* InWO4 (P-3m1): r²SCAN unit cell volume (Z = 2) 219.7 Å³, volume per atom 18.31 Å³
* Bi₅Sb₃ (R3m, rhombohedral): r²SCAN+rVV10 unit cell volume (hexagonal axes, Z = 3) 813.3 Å³
* KNaCu2Br4 (I222): vdW-DF3-opt2 unit cell volume 447.8 Å³, number of atoms in the cell 16
* ordered CaMg₀.₅Cd₀.₅NI (Cmm2, orthorhombic): PET-OMat-S (machine-learned potential) unit cell volume (16 atoms) 427.3 Å³
* VTl₂SCl₅ (I4mm, tetragonal): PBEsol unit cell volume (18 atoms) 432.3 Å³
* Ca₄Te₂SeS (P2/m, monoclinic): r²SCAN+rVV10 unit cell volume 223.6 Å³, number of formula units Z 1
* Cd5ZnS3Se3 (P3m1): SevenNet-l3i5 (machine-learned potential) unit cell volume (12 atoms) 324.5 Å³
* NbCo₃Li₂O₈ (R3̄m, rhombohedral): PET-OMat-S (machine-learned potential) unit cell volume (hexagonal axes, Z = 3) 416.9 Å³
* Heusler InAu₂Pr: PBEsol unit cell volume 343.2 Å³, number of atoms in the cell 16, volume per atom 21.45 Å³
* LaZr2NbO8 (I-4): PBEsol unit cell volume 294.3 Å³, number of atoms in the cell 24
* Be₂PN₃ (Cmc2₁, orthorhombic): r²SCAN unit cell volume 187.7 Å³, number of atoms in the cell 24
* Al₂NiRu (P4/mmm, tetragonal): SevenNet-0 (machine-learned potential) unit cell volume (Z = 1) 51.81 Å³
* In₂Au₂S₃Te (C2, monoclinic): HSE06 unit cell volume 432.0 Å³, number of formula units Z 2
* Sc2TaNbO8 (Immm): AM05 unit cell volume 283.4 Å³, number of formula units Z 2, volume per atom 11.81 Å³
* K₂TeBr₄I₂ (I4/m, tetragonal): MACE-MPA-0 (machine-learned potential) unit cell volume (Z = 2) 736.2 Å³
* NbCd3 (Pm-3m): PET-OMat-S (machine-learned potential) unit cell volume (4 atoms) 80.37 Å³
* NbPS (Immm, orthorhombic): r²SCAN unit cell volume (Z = 4) 196.2 Å³, volume per atom 16.35 Å³
* NbTiGe (Ima2, orthorhombic): optB86b-vdW unit cell volume (12 atoms) 199.3 Å³, volume per atom 16.61 Å³
* Ga₂Pd₄ZrSc (P6̄m2, hexagonal): r²SCAN unit cell volume (8 atoms) 136.1 Å³, volume per atom 17.01 Å³
* Na3As-type Li₃P: r²SCAN unit cell volume (Z = 2) 116.1 Å³, volume per atom 14.51 Å³
* VOCl (Pmmn, orthorhombic): r²SCAN+D3(BJ) unit cell volume (Z = 2) 97.81 Å³
* Pd₅Co₃ (P4/mmm, tetragonal): r²SCAN unit cell volume 216.8 Å³, number of atoms in the cell 16
* NiCuK₂F₆ (I4/mmm, tetragonal): r²SCAN+U unit cell volume (Z = 2) 261.8 Å³
* Na5Al(PO4)2F2 (P-3): r²SCAN unit cell volume 621.0 Å³, number of formula units Z 3, volume per atom 11.50 Å³